Calculated properties

IrInSe3 [R-3] by HSE06 hybrid DFT -> calculated bandgap 1.23 eV
fcc silver(111) on hexagonal sodium arsenide (10-10), coincidence cell 2 by r²SCAN+rVV10 -> closest atomic contact across the interface 2.74 Å, interface dipole (ID) 2.29 eV